Simulation summary

When Al2MgO4 (P21, no. 4) is calculated with r2SCAN meta-GGA, the total spin moment is 0.00 μB/formula unit.

When Pb3MgO4 (P63/m) is calculated with r2SCAN meta-GGA, the total spin moment is 0.00 μB/formula unit.

We ran DFT-LDA on NdOs2Al2B (P4/mmm) (remark: another spin order may be lower) and found that its total spin moment is 3.29 μB/formula unit.

When FeMo3 (Pm-3n, no. 223) is calculated with HSE06 hybrid DFT (remark: other calculations of this phase find no net moment), the total spin moment is 2.9 μB/formula unit.

When CrO2 (Pa-3, no. 205) is calculated with TM, the total spin moment is 2.00 μB/formula unit.

When FeNi6Pd2 (C2/m, no. 12) is calculated with DFT (PBEsol), the total spin moment is 7.51 μB/formula unit.

We ran r2SCAN meta-GGA on Gd2Ir3Pt (R-3m, no. 166) and found that its total spin moment is 14.20 μB/formula unit.

When Cu2InGaO4 (P-3m1) is calculated with r2SCAN meta-GGA, the total spin moment is 0.00 μB/formula unit.

We ran r2SCAN meta-GGA on Fe3Mn2Zn3 (Pmmm, no. 47) (remark: another spin order may be lower) and found that its total spin moment is 14.36 μB/formula unit.

When Br3HMn4Te2 (P3m1, no. 156) is calculated with r2SCAN+rVV10 (remark: the magnetic order is undecided), the total spin moment is 0.00 μB/formula unit.

We ran HSE06 hybrid DFT on Cl4CrRb2 (I4/mmm, no. 139) and found that its total spin moment is 4.00 μB/formula unit.

When S2Te2VW (P3m1, no. 156) is calculated with rVV10 (remark: another spin order may be lower), the total spin moment is 0.73 μB/formula unit.

When AuFe (R-3m, no. 166) is calculated with DFT (PBE) (remark: another spin order may be lower), the total spin moment is 2.9 μB/formula unit.

We ran MS2 on CNiO3 (R-3c, no. 167) (remark: in its own antiferromagnetic order) and found that its total spin moment is 0.00 μB/formula unit.

When CaHgO2 (Cmcm) is calculated with r2SCAN0, the total spin moment is 0.00 μB/formula unit.

When Co2GeO5 (Pnnm, no. 58) is calculated with r2SCAN+U, the total spin moment is 2.0 μB/formula unit.

We ran DFT (PBEsol) on Co7Fe3 (Amm2, no. 38) (remark: another spin order may be lower) and found that its total spin moment is 17.68 μB/formula unit.

When Cs2Pt3 (R-3m, no. 166) is calculated with r2SCAN meta-GGA (remark: the magnetic order is undecided), the total spin moment is 0.00 μB/formula unit.

When PbMnCl2I2 (P2/m) is calculated with DFT-LDA (remark: another spin order may be lower), the total spin moment is 5.00 μB/formula unit.

When Al2SiS (I-42d) is calculated with r2SCAN meta-GGA, the total spin moment is 0.00 μB/formula unit.

We ran PBE+U on Ag4Fe2K2O5 (P21/c, no. 14) and found that its total spin moment is 0.00 μB/formula unit.

When InPtTi (P-62m, no. 189) is calculated with LAK, the total spin moment is 0.47 μB/formula unit.

When AlGeMn4NiRh (Pmm2, no. 25) is calculated with r2SCAN meta-GGA, the total spin moment is 0.12 μB/formula unit.

We ran DFT (PBEsol) on CaMnFeSi2 (I-4m2) (remark: other calculations of this phase find no net moment) and found that its total spin moment is 2.92 μB/formula unit.